Calculated properties

Within DFT-LDA, γ-GaSe (space group R3m, rhombohedral) is found to have a unit cell volume (hexagonal axes, Z = 6) of 284.1 Å³ and a volume per atom of 23.68 Å³.